Computed values

When Sr4Zr3TiO12 in P-1 is calculated with r2SCAN+rVV10, the total magnetic moment is 0.00 μB per formula unit.
When Ga2HfTeSe3 in P3m1 is calculated with r2SCAN+rVV10, the total magnetic moment is 0.00 μB per formula unit.